Computed values

## tetragonal NaBaAgHfS4 (P-42c, No. 112)
MACE-MPA-0 (machine-learned potential) results
conventional cell volume (16 atoms): 424.9 Å³

## In2Ga2Al3P7 (R3m)
r²SCAN results
conventional cell volume (hexagonal axes, 42 atoms): 917.6 Å³

## NaTaF6 (P42/mcm)
r2SCAN0+SOC results
conventional cell volume (16 atoms): 216.1 Å³
volume per atom: 13.51 Å³

## rhombohedral Sc4Au3In (R-3m, No. 166)
rMS-RPBEl results
conventional cell volume (hexagonal axes, Z = 3): 488.2 Å³

## monoclinic Y5AgSe4 (C2/m, No. 12)
GGA-PBEsol results
conventional cell volume (20 atoms): 468.0 Å³

## W2VS3Se3 (Cm)
rev-vdW-DF2 results
conventional cell volume: 341.9 Å³
number of atoms in the cell: 18

## SnSSe (P-6m2)
PBE+D3(BJ) results
conventional cell volume (Z = 2): 137.2 Å³

## tetragonal Cs2MgGeTe4 (I-42m, No. 121)
r²SCAN results
conventional cell volume (16 atoms): 625.7 Å³